Calculated properties

hexagonal strontium monoaluminate (space group P6_3, no. 173), Sn replacing Al
functional: the study of a defect in HSE06 (with r2SCAN's lattice and size correction)
donor ionisation energy E_C − E_D calculated with HSE06: 1.93 eV
HSE06 defect acceptor level above the VBM: 3.91 eV
deepest defect level from the nearest band edge (HSE06): 1.93 eV

La3ScTe6 (space group Pnnm, no. 58)
functional: DFT-HSE06
calculated lowest direct bandgap: 0.33 eV

ordered Ga0.875Al0.125Sb (space group F-43m, no. 216)
functional: r2SCAN+rVV10
Ga–Sb nearest-neighbor distance: 2.64 Å
Al–Sb nearest-neighbor distance: 2.65 Å

Cs4BeSb2 (space group R-3m, no. 166)
functional: r2SCAN+rVV10
magnetic moment: 0.00 μ_B/atom

NiPd3Pt2 (space group P4/mmm, no. 123)
functional: DFT-r2SCAN
heat of formation: -0.08 eV/atom

BaMgS2 (space group Pmmn), at 300 K
functional: r2SCAN+rVV10
frequency ω at which the normalized cumulative κ_L of 100 nm grains reaches 50%: 83 1/cm
frequency ω at which the normalized cumulative κ_L of 100 nm grains reaches 90%: 272 1/cm

Fm-3m titanium nitride (100) deposited on I4_1/amd hafnium silicate (110)
functional: r2SCAN+rVV10
remark: this method failed a lab check: work of separation
ideal work of separation: 1.03 J m-2

Cr2RhPt9 (space group P4/mmm, no. 123)
functional: r2SCAN+SOC
orbital moment of Cr for c-axis magnetisation: 0.099 μ_B
m_orb(Cr) for M ∥ a: 0.107 μ_B

AlB2-type tantalum diboride
functional: DFT-r2SCAN
heat of formation: -0.68 eV/atom
measured: formation enthalpy -0.752 eV/atom (AlB2 type, 298 K)

Ag2Au2Ge (space group C2/m)
functional: DFT-r2SCAN
plasma energy: 5.08 eV
r.m.s. Fermi speed: 8.28 ×10⁵ m/s
product of resistivity and mean free path: 16.6 ×10⁻¹⁶ Ω m²
smallest principal plasma frequency: 4.91 eV
max. plasma freq.: 5.19 eV
resistivity scaling figure of merit ρλ for the best axis: 16.1 ×10⁻¹⁶ Ω m²

MoSeBr (space group F-43m, no. 216)
functional: r2SCAN shifted to the HSE06 gap
direct contribution to the absorption coefficient at 589 nm: 2.9 per μm
photovoltaic efficiency limit of a 0.5 μm film from direct optical transitions: 20.7 %

La2AgAl3 (space group P6_3/mmc, no. 194)
functional: DFT-r2SCAN
remark: metallic, and in good metals electrons carry most of the heat
bulk/shear modulus ratio: 1.68
speed of sound (longitudinal): 4.74 km s⁻¹
transverse speed of sound: 2.73 km s⁻¹
v_m: 3.03 km s⁻¹
θ_Debye: 320 K
minimum lattice thermal conductivity: 0.71 W/mK

VRhIr4 (space group Cmmm, no. 65)
functional: DFT-r2SCAN
optical absorption per unit volume of a small spherical particle in water between 400 and 700 nm: 6.5 μm²/μm³
optical absorption per unit volume of a small spherical particle in water between 700 and 1350 nm: 2.2 μm²/μm³

Mg0.375Ni0.625WO4 (space group P2/c, no. 13), randomly mixed alloy
functional: DFT-HSE06
calculated band-gap energy: 4.17 eV

LaY6Sc (space group P4/mmm, no. 123)
functional: DFT-r2SCAN
plasma energy: 2.29 eV
r.m.s. Fermi speed: 2.36 ×10⁵ m/s
product of resistivity and mean free path: 24.4 ×10⁻¹⁶ Ω m²
smallest principal plasma frequency: 0.89 eV
max. plasma freq.: 2.74 eV
resistivity scaling figure of merit ρλ for the best axis: 17.2 ×10⁻¹⁶ Ω m²

Ni6AlAs (space group P4/mmm, no. 123)
functional: DFT-r2SCAN
V_zz(Al): -0.04 ×10²¹ V/m²
V_zz(As): -1.63 ×10²¹ V/m²
As-site field-gradient asymmetry parameter: 0.00
absolute value of the nuclear quadrupole coupling constant of arsenic: 12.3 MHz
highest nuclear quadrupole resonance frequency of arsenic: 6.14 MHz

Ni5Zn6 (space group Immm, no. 71)
functional: DFT-r2SCAN
reflectance dip wavelength: 400 nm
reflectivity at the dip: 34 %

KYHP3O10 (space group P-1, no. 2), holes
functional: r2SCAN+SOC
remark: The holes are so heavy that they may hop rather than move in bands, which the calculation assumes
thermoelectric power (TEP) at 300 K with doping of 1e+18 per cubic centimetre: 687 μV/K
thermoelectric power (TEP) at 300 K with doping of 1e+19 per cubic centimetre: 488 μV/K
thermoelectric power (TEP) at 300 K with doping of 1e+20 per cubic centimetre: 292 μV/K
thermoelectric power (TEP) at 300 K with doping of 1e+21 per cubic centimetre: 102 μV/K

KLi2BO3 (space group Pnma), (100) surface, ending in K over O, from the bulk band edges
functional: DFT-HSE06
surface IP: 5.42 eV

SrLaPd2Ge4 (space group Amm2, no. 38)
functional: DFT-r2SCAN
L*: 73
color coordinate a*: 4
colour coordinate b*: 1
chroma (C*_ab): 4

Nd2TiO5 (space group Pnma, no. 62)
functional: DFT-r2SCAN
strongest IR peak position: 270 1/cm
maximum IR mode intensity: 1736 km/mol
ΣI_IR: 8410 km/mol
highest LO frequency of the IR-active modes: 868 1/cm

Ti2WMn2C2 (space group I4/mmm, no. 139)
functional: DFT-PBEsol
modulus of rigidity: 142 GPa
elastic modulus (E): 356 GPa

BaSn2VF8 (space group P-1), 119Sn Mössbauer spectrum
functional: DFT-r2SCAN
tin isomer shift referenced to SnO2 or CaSnO3: 3.29 mm/s
quadrupole splitting ΔE_Q of Sn: 1.59 mm/s
V_zz(Sn): -19.1 ×10²¹ V/m²
Sn-site field-gradient asymmetry parameter: 0.19

SrCuScSeS2 (space group Cmcm, no. 63)
functional: DFT-r2SCAN
static dielectric constant: 18.9